{"formula": "Ba3MgTa2O9", "sg": "P6_3/mmc", "xc": "r2SCAN", "conventional cell volume [Å³]": 428.4, "number of formula units Z": 2, "volume per atom [Å³]": 14.28}
{"formula": "Sc2GaAl2N5", "sg": "R3m", "xc": "r2SCAN", "volume of the unit cell (hexagonal axes) [Å³]": 291.9, "number of atoms in the cell": 30}
{"formula": "IrPdSi2", "sg": "Pmc21", "xc": "HISS", "unit-cell volume (8 atoms) [Å³]": 113.7}
{"formula": "KNaB2O4", "sg": "R32", "xc": "r2SCAN", "cell volume V (hexagonal axes, 72 atoms) [Å³]": 913.7, "volume per atom [Å³]": 12.69}
{"formula": "Ta4Mo", "sg": "R-3m", "xc": "HSE06", "unit cell volume (hexagonal axes) [Å³]": 262.4, "number of atoms in the cell": 15}
{"formula": "hcp Co", "sg": "P6_3/mmc", "xc": "EAM (force field)", "conventional cell volume [Å³]": 22.28, "number of atoms in the cell": 2, "volume per atom [Å³]": 11.14}
{"formula": "TiAgGa2", "sg": "Fm-3m", "xc": "PET-OMat-S (machine-learned potential)", "volume of the unit cell [Å³]": 268.3, "number of atoms in the cell": 16}
{"formula": "Hf5Ti3Cr6", "sg": "Pm", "xc": "PET-OMat-S (machine-learned potential)", "unit-cell volume [Å³]": 229.4, "number of atoms in the cell": 14}
{"formula": "CTe2", "sg": "R-3c", "xc": "HSE06+D3(BJ)", "cell volume V (hexagonal axes) [Å³]": 2232, "number of atoms in the cell": 72}
{"formula": "SrCaPb4O10", "sg": "P1", "xc": "HSE06", "unit cell volume (16 atoms) [Å³]": 239.8}
{"formula": "TbGa2", "sg": "P6/mmm", "xc": "PBE", "unit cell volume (3 atoms) [Å³]": 63.66}
{"formula": "AgCu2Al", "sg": "P3m1", "xc": "PBEsol", "unit cell volume [Å³]": 162.2, "number of atoms in the cell": 12}
{"formula": "Heusler Co2FeGe", "xc": "PBE", "volume of the unit cell [Å³]": 188.8, "number of atoms in the cell": 16}
{"formula": "MgZr5In3", "sg": "P63/mcm", "xc": "r2SCAN", "unit cell volume (Z = 2) [Å³]": 399.2, "volume per atom [Å³]": 22.18}
{"formula": "Ba2MgAgAl4", "sg": "C2/m", "xc": "HSE06", "volume of the conventional unit cell [Å³]": 457.7, "number of atoms in the cell": 16}
{"formula": "antiperovskite Sc3TlC", "xc": "optB88-vdW", "unit-cell volume [Å³]": 93.19, "number of formula units Z": 1}